We ran r2SCAN+rVV10 on glassy (Al2O3)0.724(HfO2)0.276 (remark: a learned potential made the glass) and found that its Cahill-Pohl lower limit to the thermal conductivity at 300 K is 1.3 W m-1 K-1, its high-temperature k_min from the Cahill model is 1.6 W m-1 K-1, its longitudinal acoustic (LA) sound velocity v_LA is 6.76 km/s and its shear-wave velocity V_S is 3.75 km/s.
We ran r2SCAN+rVV10 on glassy Ge10Se57S33 (at.%) (remark: a learned potential made the glass; its conductivities tend to be high) and found that its Cahill-Pohl lower limit to the thermal conductivity at 300 K is 0.26 W m-1 K-1, its high-temperature k_min from the Cahill model is 0.26 W m-1 K-1, its longitudinal acoustic (LA) sound velocity v_LA is 2.16 km/s and its shear-wave velocity V_S is 1.16 km/s.
We ran r2SCAN+rVV10 on amorphous Sn52In48 oxide (remark: a learned potential made the glass) and found that its Cahill-Pohl lower limit to the thermal conductivity at 300 K is 0.93 W m-1 K-1, its high-temperature k_min from the Cahill model is 1.0 W m-1 K-1, its longitudinal acoustic (LA) sound velocity v_LA is 5.14 km/s and its shear-wave velocity V_S is 2.64 km/s.
When amorphous Al65La25Sr10 oxide is calculated with r2SCAN+rVV10 (remark: a learned potential made the glass), the Cahill-Pohl lower limit to the thermal conductivity at 300 K is 0.98 W m-1 K-1, the high-temperature k_min from the Cahill model is 1.1 W m-1 K-1, the longitudinal acoustic (LA) sound velocity v_LA is 5.57 km/s and the shear-wave velocity V_S is 2.94 km/s.
When glassy (La2O3)0.455(SiO2)0.299(HfO2)0.209(Ta2O5)0.037 is calculated with r2SCAN+rVV10 (remark: a learned potential made the glass), the Cahill-Pohl lower limit to the thermal conductivity at 300 K is 0.78 W m-1 K-1, the high-temperature k_min from the Cahill model is 0.85 W m-1 K-1, the longitudinal acoustic (LA) sound velocity v_LA is 4.58 km/s and the shear-wave velocity V_S is 2.33 km/s.
We ran r2SCAN+rVV10 on glassy (Al2O3)0.25(MgO)0.387(SiO2)0.362 (remark: a learned potential made the glass) and found that its Cahill-Pohl lower limit to the thermal conductivity at 300 K is 1.3 W m-1 K-1, its high-temperature k_min from the Cahill model is 1.6 W m-1 K-1, its longitudinal acoustic (LA) sound velocity v_LA is 7.11 km/s and its shear-wave velocity V_S is 3.83 km/s.
When glassy Ge31Sb7Te32Se30 (at.%) is calculated with r2SCAN+rVV10 (remark: a learned potential made the glass; its conductivities tend to be high), the Cahill-Pohl lower limit to the thermal conductivity at 300 K is 0.27 W m-1 K-1, the high-temperature k_min from the Cahill model is 0.27 W m-1 K-1, the longitudinal acoustic (LA) sound velocity v_LA is 2.34 km/s and the shear-wave velocity V_S is 1.27 km/s.
When glassy Ge28Te17Se55 (at.%) is calculated with r2SCAN+rVV10 (remark: a learned potential made the glass; its conductivities tend to be high), the Cahill-Pohl lower limit to the thermal conductivity at 300 K is 0.25 W m-1 K-1, the high-temperature k_min from the Cahill model is 0.25 W m-1 K-1, the longitudinal acoustic (LA) sound velocity v_LA is 2.20 km/s and the shear-wave velocity V_S is 1.18 km/s.
We ran r2SCAN+rVV10 on glassy (SnO2)0.57(SiO2)0.29(WO3)0.14 (remark: a learned potential made the glass) and found that its Cahill-Pohl lower limit to the thermal conductivity at 300 K is 0.83 W m-1 K-1, its high-temperature k_min from the Cahill model is 0.90 W m-1 K-1, its longitudinal acoustic (LA) sound velocity v_LA is 4.42 km/s and its shear-wave velocity V_S is 2.51 km/s.
We ran r2SCAN+rVV10 on glassy (Nb2O5)0.364(HfO2)0.394(Y2O3)0.152(ZrO2)0.091 (remark: a learned potential made the glass) and found that its Cahill-Pohl lower limit to the thermal conductivity at 300 K is 0.87 W m-1 K-1, its high-temperature k_min from the Cahill model is 0.97 W m-1 K-1, its longitudinal acoustic (LA) sound velocity v_LA is 4.82 km/s and its shear-wave velocity V_S is 2.45 km/s.
We ran r2SCAN+rVV10 on glassy (Al2O3)0.266(TeO2)0.734 (remark: a learned potential made the glass) and found that its Cahill-Pohl lower limit to the thermal conductivity at 300 K is 0.73 W m-1 K-1, its high-temperature k_min from the Cahill model is 0.78 W m-1 K-1, its longitudinal acoustic (LA) sound velocity v_LA is 3.87 km/s and its shear-wave velocity V_S is 2.21 km/s.
When glassy Si66H34 (2.218 g/cc) is calculated with r2SCAN+rVV10 (remark: a learned potential made the glass), the Cahill-Pohl lower limit to the thermal conductivity at 300 K is 1.2 W m-1 K-1, the high-temperature k_min from the Cahill model is 1.5 W m-1 K-1, the longitudinal acoustic (LA) sound velocity v_LA is 7.24 km/s and the shear-wave velocity V_S is 4.05 km/s.
When glassy (La2O3)0.538(Ta2O5)0.349(BaO)0.113 is calculated with r2SCAN+rVV10 (remark: a learned potential made the glass), the Cahill-Pohl lower limit to the thermal conductivity at 300 K is 0.70 W m-1 K-1, the high-temperature k_min from the Cahill model is 0.75 W m-1 K-1, the longitudinal acoustic (LA) sound velocity v_LA is 4.09 km/s and the shear-wave velocity V_S is 2.09 km/s.